## Na3LiFeH6 (R-3m)
r2SCAN with spin–orbit coupling results
valence-band spin splitting: 0.00 meV
valence-band linear Rashba/Dresselhaus spin-splitting coefficient: 0.00 eV Å
SOC-induced conduction-band spin splitting: 0.00 meV
spin-splitting coefficient αCB: 0.00 eV Å